Calculated properties

* LaIrGa in P-62m: r2SCAN meta-GGA E_above_hull 31 meV/atom, cohesive energy 5.45 eV atom⁻¹, N(E_F) 0.87 per eV per atom, band-structure Sommerfeld coefficient γ_band 6.18 mJ/(mol K²), mass per unit volume 10.62 g cm⁻³, E_form (SOC) -0.803 eV atom⁻¹
* Au11PtSr in C2/m: r2SCAN meta-GGA E_above_hull 12 meV/atom, cohesive energy 3.70 eV atom⁻¹, N(E_F) 0.27 per eV per atom, band-structure Sommerfeld coefficient γ_band 8.2 mJ/(mol K²), mass per unit volume 16.29 g cm⁻³, E_form (SOC) -0.222 eV atom⁻¹
* Cr7Te8 in C2/m: r2SCAN meta-GGA E_above_hull 6 meV/atom, cohesive energy 3.26 eV atom⁻¹, N(E_F) 0.33 per eV per atom, band-structure Sommerfeld coefficient γ_band 11.7 mJ/(mol K²), mass per unit volume 6.28 g cm⁻³, E_form (SOC) -0.417 eV atom⁻¹
* Rh2BaSb in R-3m: PBEsol+DMFT Sommerfeld coefficient γ 5.024 mJ/(mol K²)
* amorphous P10Te64Se26: r2SCAN+rVV10 (remark: a learned potential made the glass) phonon entropy at 300 K 5.72 k_B per atom, ZPE 21.5 meV/atom
* Zr2HfBa3O9 in P-3m1: r2SCAN meta-GGA S_vib at 50 K 34 J/(mol K), S_vib at 100 K 117 J/(mol K), S_vib at 200 K 268 J/(mol K), S_vib at 298 K 384 J/(mol K), S_vib at 600 K 621 J/(mol K), S_vib at 1000 K 806 J/(mol K)
* Al3Au6Y2 in R-3c: r2SCAN meta-GGA E_above_hull 0.0 meV/atom, cohesive energy 4.33 eV atom⁻¹, N(E_F) 0.40 per eV per atom, band-structure Sommerfeld coefficient γ_band 10.4 mJ/(mol K²), mass per unit volume 11.35 g cm⁻³, E_form (SOC) -0.764 eV atom⁻¹
* AgRhCa2N in P4/mmm: r2SCAN meta-GGA E_above_hull 10 meV/atom, cohesive energy 4.06 eV atom⁻¹, N(E_F) 0.39 per eV per atom, band-structure Sommerfeld coefficient γ_band 4.55 mJ/(mol K²), mass per unit volume 5.29 g cm⁻³
* PuTh2CeS4 in P2/m: r2SCAN meta-GGA cohesive energy 6.01 eV atom⁻¹, N(E_F) 0.57 per eV per atom, band-structure Sommerfeld coefficient γ_band 10.80 mJ/(mol K²), mass per unit volume 8.69 g cm⁻³, E_form (SOC) -2.120 eV atom⁻¹
* RhLaGeF in P4/nmm: r2SCAN meta-GGA E_above_hull 29 meV/atom, cohesive energy 5.66 eV atom⁻¹, N(E_F) 0.53 per eV per atom, band-structure Sommerfeld coefficient γ_band 5.04 mJ/(mol K²), mass per unit volume 7.65 g cm⁻³
* EuUTe4 in Imm2: r2SCAN+rVV10 E_above_hull 23 meV/atom, cohesive energy 4.25 eV atom⁻¹, N(E_F) 0.83 per eV per atom, band-structure Sommerfeld coefficient γ_band 11.70 mJ/(mol K²), mass per unit volume 7.89 g cm⁻³, E_form (SOC) -1.185 eV atom⁻¹
* In2Cu2PdFeZr2 in P-4m2: r2SCAN meta-GGA E_above_hull 54 meV/atom, cohesive energy 4.44 eV atom⁻¹, N(E_F) 0.48 per eV per atom, band-structure Sommerfeld coefficient γ_band 9.12 mJ/(mol K²), mass per unit volume 8.70 g cm⁻³
* Co2TiSe3 in P21/m, two-dimensional crystal, 1-layer-thick film: PBEsol+DMFT Sommerfeld coefficient γ 68.04 mJ/(mol K²)
* SrW2O6 in C2/m: r2SCAN+U heat capacity at constant volume (50 K) 36.9 J/(mol K), heat capacity at constant volume (100 K) 79.2 J/(mol K), heat capacity at constant volume (200 K) 136.8 J/(mol K), heat capacity at constant volume (298 K) 170.1 J/(mol K), heat capacity at constant volume (600 K) 207.0 J/(mol K), heat capacity at constant volume (1000 K) 217.8 J/(mol K)
* RhPt2Ge in Fmmm: r2SCAN, harmonic r2SCAN first phonon gap ω_top/ω_bottom (no gap = 1) 1.17, E_ZPE (r2SCAN) 25.5 meV/atom, r²SCAN-calculated S_vib at 298 K 154.8 J/(mol K)
* Zr2O9As2 in Cmce: r2SCAN meta-GGA heat capacity at constant volume (50 K) 36 J/(mol K), heat capacity at constant volume (100 K) 105 J/(mol K), heat capacity at constant volume (200 K) 191 J/(mol K), heat capacity at constant volume (298 K) 237 J/(mol K), heat capacity at constant volume (600 K) 292 J/(mol K), heat capacity at constant volume (1000 K) 312 J/(mol K)